Formula & Space group & Functional & Powder d [pm/V] & Largest d with pump and harmonic polarised alike [pm/V] & Miller ratio [pm/V] \\
\hline
CaP2N4 & Cc & r²SCAN & 3.61 & 5.10 & 0.114 \\
C2H2O4Pb & P212121 & r²SCAN & 0.12 & 0.16 & 0.009 \\